DFT results

compound	space group	theory	remark	result
Ge3SnSi2N8	Pm	PBEsol	-	conventional cell volume 171.9 Å³; number of formula units Z 1
ZrHfSn2O6	P4/mmm	r²SCAN	-	unit-cell volume 141.3 Å³; number of formula units Z 1
Cr2ScGe2	I4/mmm	PBEsol	-	cell volume (10 atoms) 156.1 Å³
Cd3PbSe2Te2	Amm2	PBEsol	-	cell volume V 505.2 Å³; number of formula units Z 2
Sc2Cu2SO3	Cm	PBEsol	-	conventional cell volume 210.7 Å³; number of atoms in the cell 16; volume per atom 13.17 Å³
beta-Zn2BaP2	-	HSE06	-	unit cell volume 214.7 Å³; number of formula units Z 2; volume per atom 21.47 Å³
Cu2Ir3Sr	P6/mmm	r²SCAN	-	unit cell volume (6 atoms) 100.5 Å³
La2Cd2Sb2N	I4/mmm	r2SCAN+D3(BJ)	-	cell volume (Z = 2) 356.1 Å³
Cd2SbPO6	Cmcm	r²SCAN	-	unit-cell volume 579.1 Å³; number of formula units Z 4
CuPSe	Pnma	PET-OMat-S (machine-learned potential)	-	volume of the conventional unit cell (Z = 4) 237.5 Å³
Mg4Ca3Sr	P4/mmm	PBEsol	-	unit cell volume 251.9 Å³; number of formula units Z 1; volume per atom 31.49 Å³
Pt4IrMg5	P4/mmm	r²SCAN	-	cell volume (Z = 1) 152.6 Å³
potassium iodate	P6_3	r²SCAN	-	conventional cell volume (10 atoms) 241.5 Å³; volume per atom 24.15 Å³
Au2Sn3Pb	Pn-3m	PBEsol	-	unit cell volume (Z = 2) 305.5 Å³
Al4V4Nb3Ta	Pmm2	SevenNet-0 (machine-learned potential)	doubtful: it relaxed to a cell whose proportions differ from the given one's by over 8%	volume of the conventional unit cell 189.8 Å³; number of formula units Z 1
GaSi3C3N	Pm	PBEsol	-	conventional cell volume 84.18 Å³; number of atoms in the cell 8; volume per atom 10.52 Å³
BiSbSe3	R3m	PBE+D3(BJ)	-	cell volume (hexagonal axes, 15 atoms) 406.7 Å³
V2ZrS5	P-1	r2SCAN+rVV10	-	cell volume (Z = 2) 306.2 Å³
GaAlAg2SSe3	P1	r²SCAN	-	conventional cell volume 189.9 Å³; number of atoms in the cell 8; volume per atom 23.74 Å³
SnCdCs2TeSe3	P2_1	SevenNet-l3i5 (machine-learned potential)	-	unit cell volume 606.5 Å³; number of atoms in the cell 16; volume per atom 37.90 Å³
WMo3	Cmmm	EAM (force field)	-	unit cell volume (8 atoms) 125.8 Å³
Ge2As2S7	P2_1/c	r²SCAN	-	cell volume 1265 Å³; number of atoms in the cell 44
CaLaCoCu	Amm2	HSE06	-	conventional cell volume 183.2 Å³; number of atoms in the cell 8
Cd3Nb2Sb3P	R3m	PET-OMAD-S (machine-learned potential)	-	cell volume V (hexagonal axes) 704.9 Å³; number of atoms in the cell 27
NaAgO	P-43m	PBEsol	-	unit cell volume 174.1 Å³; number of atoms in the cell 12
PtZnO3	R3c	r²SCAN	-	cell volume (hexagonal axes) 318.0 Å³; number of atoms in the cell 30; volume per atom 10.60 Å³
Ti4CN3	Pm-3m	AM05	-	conventional cell volume 75.23 Å³; number of formula units Z 1
GaY2N3	Cm	PBEsol	-	unit cell volume (Z = 4) 363.8 Å³
Rb4HFBr2	P2/m	PBEsol	-	conventional cell volume 250.5 Å³; number of formula units Z 1; volume per atom 31.31 Å³
ReMoTe4	P-6m2	LDA	-	volume of the unit cell 143.7 Å³; number of formula units Z 1
ammonium tetrafluorogallate	I4/mcm	r2SCAN+rVV10	-	unit cell volume 345.6 Å³; number of atoms in the cell 40
CuFrF5	Immm	r²SCAN	-	unit cell volume 236.6 Å³; number of atoms in the cell 14